Calculated properties

1. Sr2Pt3O8 in C2/m: r2SCAN unit-cell volume (26 atoms) 329.7 Å³
2. GeSi3 in P2/m: optB88-vdW unit-cell volume 170.2 Å³, number of formula units Z 2
3. LiNb3O8 in P21/c: RPBE unit-cell volume 591.8 Å³, number of formula units Z 4, volume per atom 12.33 Å³
4. Sn2SeS in Pmc21: optB86b-vdW unit-cell volume (8 atoms) 206.6 Å³, volume per atom 25.83 Å³
5. ZrSn in Pnma: r2SCAN unit-cell volume 183.9 Å³, number of atoms in the cell 8
6. Ca5O4S in R-3m: r2SCAN unit-cell volume (hexagonal axes, Z = 3) 461.7 Å³, volume per atom 15.39 Å³
7. InBP2 in Pmc2_1: PET-OMAD-S (machine-learned potential) unit-cell volume (Z = 2) 139.2 Å³
8. NiO in Fm-3m: revPBE unit-cell volume 75.52 Å³, number of atoms in the cell 8
9. Rb2ZnF6 in Fm-3m: PET-MAD-S 1.6 (machine-learned potential) unit-cell volume 601.6 Å³, number of atoms in the cell 36, volume per atom 16.71 Å³
10. CdInGeAsSeCl2 in P3m1: r2SCAN unit-cell volume 192.3 Å³, number of formula units Z 1, volume per atom 27.47 Å³
11. As3Te2S2 in C2/m: r2SCAN unit-cell volume (14 atoms) 373.9 Å³
12. Na2PtC2 in P-3m1: r2SCAN unit-cell volume 90.29 Å³, number of atoms in the cell 5